Calculated properties

PET-OMAD-S+D3(BJ) (machine-learned potential) predicts that triclinic CuC₂NH₂Br (No. 2) has a unit-cell volume (Z = 2) of 175.2 Å³ and a volume per atom of 12.51 Å³.

MS2 gives monoclinic barium bismuth oxide (No. 12) a unit-cell volume of 331.5 Å³ and a number of formula units Z of 4.